Calculated properties

Compound, Symmetry, Case, Method, Remark, Result
In2Sb2SeSTe4, P2/m, on the lattice of Bi2Sb2SeSTe4, r²SCAN+D3(BJ), -, frequency of the lowest Γ-point optical mode (negative values denote imaginary frequencies) -61.44 cm^-1
NaAg₃S₂, "Fd3̄m, cubic", -, r2SCAN, -, incompressibility 35 GPa
Pd2Ga2Al, P-3m1, -, r2SCAN, -, √⟨u_c²⟩ of Pd at 298 K 0.075 Å; rms thermal displacement of Pd atoms normal to the c axis at 298 K 0.079 Å; √⟨u_c²⟩ of Ga at 298 K 0.071 Å; rms thermal displacement of Ga atoms normal to the c axis at 298 K 0.097 Å; √⟨u_c²⟩ of Al at 298 K 0.122 Å; rms thermal displacement of Al atoms normal to the c axis at 298 K 0.076 Å
Ba2Co3F10, C2/m, -, r²SCAN+U, -, E_f -3.11 eV/atom
Nb₈Re, "I4/mmm, tetragonal", -, PET-OMat-S (machine-learned potential), -, frequency of the lowest Γ-point optical mode (negative values denote imaginary frequencies) 106.5 cm^-1
Mg₃HfPt₄, "Pmma, orthorhombic", -, r2SCAN, -, average net Bader charge per Mg atom 1.62 e; average net Bader charge per Hf atom 1.85 e; average net Bader charge per Pt atom -1.68 e
Al₆ZrSn, "Amm2, orthorhombic", -, PBEsol, without LO-TO splitting, maximum zone-center phonon frequency (no LO-TO splitting) 308 cm^-1
Sc₃Zr₂Sb₃ (101̄0) surface, "P6₃/mcm, hexagonal", -, r2SCAN, -, surface energy 1.17 J m-2